Computed values

| Compound | Symmetry | Case | Method | Remark | Result |
|---|---|---|---|---|---|
| Pd3P2Se6S2 | P-3m1 | positive charge carriers (holes) | r2SCAN + SOC | The undoped crystal's own electrons and holes change the coefficient by 10 μV/K or more up to 10¹⁸ per cm³ at 900 K, and the second set's often at heavier doping and lower temperature too. Those values hang on the gap, and on giving electrons and holes the same relaxation time. r2SCAN usually makes a gap too narrow. HSE06 gives these bands a gap of 2.07 eV | highest power factor over relaxation time (with a coefficient of at least 100 microvolt per K, 300 K) 6.2 ×10¹⁰ W/(m K² s) |
| SbO(AsO4) | P212121 | As-on-Sb antisite defect (As_Sb) | r2SCAN with HSE06 band edges | - | emission width at 300 K (electron capture at charge +1) 0.73 eV |
| Zn2SSe | Pm | neutral S-on-Se antisite (site 3 of 3), 24-atom cell | BLYP | - | calculated widest gap near the Fermi level 1.581 eV; calculated gap between filled and empty levels 1.581 eV |
| HfO2 (hafnium oxide) | P42/nmc | +1.8% shear deformation between [001] and [110] | MS-B86bl | - | energy relative to the unstrained cell -0.077 meV/atom; shear stress -0.105 GPa |